- tetragonal EuCuSeF (P4/nmm): r2SCAN meta-GGA field gradient Vzz (Eu) 2.08 ×10²¹ V/m², field gradient's asymmetry (Eu) 0.00, quadrupole coupling size (Eu) 45.3 MHz, highest NQR line (Eu) 13.6 MHz, field gradient Vzz (Cu) -0.106 ×10²¹ V/m², field gradient's asymmetry (Cu) 0.00
- triclinic C28H26Mn2N4O10 (P-1): r²SCAN+rVV10 field gradient Vzz (Mn) 4.80 ×10²¹ V/m², field gradient's asymmetry (Mn) 0.60, quadrupole coupling size (Mn) 38.3 MHz, highest NQR line (Mn) 10.8 MHz